With PBEsol, we obtain for monoclinic SnSi4Ge2C [Cm] (-1.5% biaxial strain in the (001) plane) (remark: without LO-TO splitting) a top zone-centre optical mode of 737 cm⁻¹.